Computed values

Q: What does DFT-HSE06 give for orthorhombic SiSr2?
A: The computed least direct gap is 0.82 eV, the density is 3.37 g/cm³ and the energy above competing phases is -28 meV/atom.

Task: estimate the r2SCAN shifted to the HSE06 gap result for BaCuO6Se2 (No. 15).
Answer: refractive index at 589 nm (at 32° from a) 1.69, refractive index at 589 nm (at 31° from c) 1.85 and refractive index at 589 nm (along b) 1.88

Task: estimate the DFT-HSE06 result for a Fe2Nb2O7(010) slab (No. 12) (8.1 Å film).
Answer: computed band gap 2.88 eV

Q: What does DFT-r2SCAN give for AuGeSc (No. 216)?
A: The formation energy is -0.78 eV/atom.

Task: estimate the PET-OMat-S+D3(BJ) (machine-learned potential) result for a 2D slab of Mo2SSe2Te (No. 8) (2 layers).
Answer: cleavage energy 0.54 J/m2

Q: What does DFT-r2SCAN give for a-Ge–S (50 at.% Ge and 50 at.% S) (remark: a learned potential made the glass)?
A: The static dielectric constant is 19.7.

Q: What does DFT-r2SCAN give for Ir6MnSc5 (No. 71)?
A: The resistivity times mean free path along worst axis is 19.7 ×10⁻¹⁶ Ω m² and the spin polarisation of current is 17 %.

Q: What does DFT-r2SCAN give for Cu4Mo5O17 (No. 2)?
A: The electronic permittivity is 8.89, the ionic permittivity is 8.26, the refractive index is 2.98, the birefringence is 0.361, the reflectance below the gap is 0.248 and the electronic polarisability is 54.0 Å³ per formula unit.

Q: What does DFT-r2SCAN give for KO8Ru4 (No. 87)?
A: The density is 6.17 g/cm³.

Task: estimate the GW (G₀W₀@r2SCAN) result for tetragonal CaTiO3 (I4/mcm).
Answer: computed band gap 4.11 eV
Experiment gives CaTiO3 (perovskite, Pnma) a band gap of 3.5 eV (approximate).

Task: estimate the DFT-r2SCAN result for BaCsF3 (No. 15).
Answer: distance to the next valence band 0.00 eV

Task: estimate the DFT-r2SCAN result for AgO6TaTe (No. 163) (at 600 K).
Answer: frequency below which heat is carried (50%) 61 cm-1 and frequency below which heat is carried (90%) 268 cm-1

Q: What does DFT-r2SCAN give for InLaRh (No. 189)?
A: The rms displacement along one axis at 298 K (La) is 0.104 Å, the rms displacement along one axis at 298 K (Rh) is 0.120 Å and the rms displacement along one axis at 298 K (In) is 0.102 Å.

Q: What does DFT-r2SCAN give for α-CdSO4 (Pmn21)?
A: The electron Frohlich coupling is 2.76, the electron polaron binding is 127 meV, the electron polaron mass is 0.77 m_e, the hole Frohlich coupling is 9.68 and the mean longitudinal polar phonon is 44 meV.

Task: estimate the rVV10 result for Br3ClS4Ti2 (No. 1) (on the lattice of Hf2S4Br3Cl).
Answer: lowest optical phonon at the zone centre (negative if imaginary) 68.06 cm⁻¹

Q: What does DFT-HSE06 give for CdHgZn3S3Te2 (Cm) (remark: without LO-TO splitting)?
A: The highest zone-center phonon is 308 cm-1.

Task: estimate the DFT-HSE06 result for NiTeF6 (R-3).
Answer: computed least direct gap 4.91 eV and computed band gap with spin-orbit coupling 4.73 eV

Task: estimate the r2SCAN+U result for Zn2Mn9O13 (P-1).
Answer: elastic constant (C11) 184 GPa, elastic constant (C12) 126 GPa, elastic constant (C13) 70.3 GPa, elastic constant (C22) 246 GPa, elastic constant (C23) 127 GPa and elastic constant (C33) 194 GPa

Task: estimate the DFT-HSE06 result for a SeTe3Zn4(110) slab (No. 215) (Zn2TeSe-terminated, with Zn2Te2 beneath, from the bulk band edges).
Answer: surface electron affinity 3.61 eV

Q: What does r2SCAN+rVV10 give for AsBiTe2Y4 (No. 10)?
A: The mean Bader charge (Y) is 1.70 e, the mean Bader charge (Bi) is -1.78 e, the mean Bader charge (As) is -2.05 e and the mean Bader charge (Te) is -1.49 e.

Q: What does DFT-r2SCAN give for Ca3Co4Ga4 (I-43m)?
A: The absorption of a small sphere in water (400 to 700 nm) is 18 μm²/μm³ and the absorption of a small sphere in water (700 to 1350 nm) is 5.4 μm²/μm³.

Task: estimate the r2SCAN+rVV10 result for CrNbRuSe6 (No. 7).
Answer: density 6.46 g/cm³, energy above competing phases 56 meV/atom and cohesive energy 4.42 eV/atom

Q: What does DFT-HSE06 give for Pt_Ni substitutional defect at the interface between NiSi(010) and Si(001) (1.69×10¹⁴ per cm²) (remark: an idealized interface; the same calculation in r2SCAN failed its lab check)?
A: The segregation energy (from the interior of NiSi) is -0.55 eV and the shift of the electron barrier (doped less clean) is 0.00 eV.

Task: estimate the DFT-r2SCAN result for Ag2GeIn (No. 63) (no spin).
Answer: density 8.27 g/cm³, cohesive energy 3.01 eV/atom and states at Fermi level 0.229 per eV per atom